[DFT (r2SCAN)] Sc2Pd3AgSi4 (space group P4/nmm): total magnetic moment = 0.00 μB/formula unit
[rev-vdW-DF2] TcCl6 (space group P-31m) (remark: another spin order may be lower): total magnetic moment = 0.96 μB/formula unit
[DFT (r2SCAN)] AgMg2AlTe4 (space group I-42m): total magnetic moment = 0.00 μB/formula unit
[DFT (PBE)] Os7ZnB2 (space group P3m1): total magnetic moment = 0.00 μB/formula unit
[r²SCAN+U] YbCr(BO3)2 (space group R-3): total magnetic moment = 2.0 μB/formula unit
[rev-vdW-DF2] SrBiO2Br (space group Cmcm): total magnetic moment = 0.00 μB/formula unit
[DFT (r2SCAN)] Al4NbCN4 (space group P3m1): total magnetic moment = 0.00 μB/formula unit
[DFT (r2SCAN)] alpha-cesium molybdate (space group Pnma): total magnetic moment = 0.00 μB/formula unit
[DFT-LDA] MoIrCo2 (space group Ama2): total magnetic moment = 0.47 μB/formula unit
[DFT (r2SCAN)] YCrMoN4 (space group P2/m) (remark: the magnetic order is undecided): total magnetic moment = 2.63 μB/formula unit
[DFT (r2SCAN)] AuIn2 (space group Fmm2): total magnetic moment = 0.00 μB/formula unit
[HISS] gadolinium scandate (GdScO3) (space group Pnma) (remark: other calculations of this phase find no net moment): total magnetic moment = 7.0 μB/formula unit